Calculated properties

When CsCo2S2 [I4/mmm] is calculated with r²SCAN, the cell volume is 208.0 Å³, the number of formula units Z is 2 and the volume per atom is 20.80 Å³.
When NiCu<sub>2</sub>Na<sub>4</sub>F<sub>10</sub> [P2<sub>1</sub>] is calculated with r²SCAN, the volume of the conventional unit cell is 402.2 Å³ and the number of formula units Z is 2.